| crystal | space group | functional | remark | result |
|---|---|---|---|---|
| Mg2Cr(PO4)2 | P-1 | r²SCAN+U | - | magnetic moment 0.00 μB per formula unit |
| calcium ferrite-type NaScTiO4 | - | DFT-r2SCAN | - | magnetic moment 0.00 μB per formula unit |
| K3Cr2P3S12 | P2_1/c | vdW-DF3-opt2 | it relaxed far from the starting structure; in its own antiferromagnetic order | net magnetisation 0.00 μB per formula unit |
| Cs2Mn3PbF12 | R-3m | DFT-r2SCAN | another spin order may be lower | net moment per formula unit 13.00 μB |
| Ti6ZnGa | Pmm2 | DFT-r2SCAN | - | total magnetic moment 0.00 μB per formula unit |
| Fe5RhIr2 | I4/mmm | DFT-r2SCAN | - | total spin moment 18.54 μB per formula unit |
| Nd3Cu4Sn4 | Immm | r²SCAN+rVV10 | 4f moments left out | net magnetic moment 0.00 μB per formula unit |
| TaNbTiVO8 | Cm | DFT-PBE | another spin order may be lower | magnetic moment 2.41 μB per formula unit |
| Ge5S6 | F-43m | DFT-HSE06 | - | net magnetisation 0.00 μB per formula unit |
| Ba3YMg4 | P4/mmm | DFT-r2SCAN | the magnetic order is undecided | total spin moment per formula unit 0.2 μB |
| Heusler TmCu2In | - | DFT-PBE | other calculations of this phase find no net moment | magnetic moment 1.43 μB/formula unit |
| Y2Rh3AuGe4 | P-4m2 | DFT-r2SCAN | - | total magnetic moment 0.17 μB per formula unit |
| ScMg2Rh3 | P-3m1 | DFT-r2SCAN | - | total spin moment 0.00 μB per formula unit |
| Ta2CrRu5B2 | P4/mbm | DFT-r2SCAN | - | magnetic moment per formula unit 1.73 μB |
| RbHf2ZrNbN5 | R3m | DFT-r2SCAN | - | magnetic moment per formula unit 0.00 μB |
| La4CuP4O | P2/m | r²SCAN+rVV10 | - | magnetic moment 0.00 μB per formula unit |
| FrCoF6 | R-3 | r²SCAN+rVV10 | another spin order may be lower | total spin moment 2.0 μB per formula unit |
| Ba7Bi3O2 | I4/mmm | DFT-r2SCAN | - | magnetic moment 0.00 μB/formula unit |
| Sr3Er2Ru12O36 | Pm | DFT-r2SCAN | 4f moments left out | net magnetic moment 0.00 μB/formula unit |
| Nb2MoTe4 | P6_3/m | r²SCAN+rVV10 | - | total spin moment 0.00 μB/formula unit |
| Ba2AlSi | Amm2 | DFT-r2SCAN | the magnetic order is undecided | total magnetic moment 0.8 μB per formula unit |
| Mn2Rh3Sn | Cmmm | DFT-r2SCAN | - | magnetic moment 9.34 μB per formula unit |
| AuTaNb2O8 | C2/c | DFT-r2SCAN | - | net moment 0.00 μB/formula unit |
| FePd12In3 | P4/mmm | DFT-r2SCAN | - | magnetic moment 0.00 μB per formula unit |